Computed values

Formula & Symmetry & Method & Result \\
\hline
MgHf2In3 & P4/mmm, tetragonal & OFR2 & volume of the conventional unit cell 126.9 Å³; number of formula units Z 1 \\
Ru2FeSi & Fm-3m & DFT-PBE & cell volume V 205.7 Å³; number of formula units Z 4 \\